DFT results

Calculations on Zr₂Te₂Se (space group P3̄m1, No. 164) with r2SCAN+rVV10 yield a ⟨ε_2^inter⟩ (800–2500 nm) of 9.5.
Calculations on the F_O–Ti_Hf complex in monoclinic HfO₂ (space group P2₁/c, No. 14) with r2SCAN yield a lowest energy found at a separation of 4.87 Å relative to the nearest-neighbor pair (charge state +1) of 0.06 eV and a lowest energy found at a separation of 4.98 Å relative to the nearest-neighbor pair (charge state +1) of 0.10 eV.
Calculations on Ca2Bi (space group I4/mmm) with r2SCAN+rVV10 yield a one-dimensional r.m.s. amplitude of vibration of calcium atoms at 0 K of 0.057 angstrom and a one-dimensional r.m.s. amplitude of vibration of bismuth atoms at 0 K of 0.036 angstrom.
With HSE06, we obtain for the point defect Li_Cd in Cd₄TeSeS₂ (space group I4̄2m, No. 121) a (0/1-) defect level above the top of the valence band of 0.09 eV and a (0/1-) defect level below the bottom of the conduction band of 1.50 eV.